Simulation summary

[DFT-r2SCAN] CaLa2Pt (Cmcm): hull distance = 81 meV atom⁻¹, cohesive energy of the solid = 4.52 eV/atom, density of states at the Fermi level = 0.89 per eV per atom, Sommerfeld parameter γ from the bare DOS at EF = 8.40 mJ/(mol K²), ρ_calc = 6.77 g cm⁻³, energy of formation including the spin-orbit interaction = -0.604 eV/atom
[PBEsol+DMFT] NiSi2Ta2 (#12): Sommerfeld parameter γ = 2.420 mJ/(mol K²)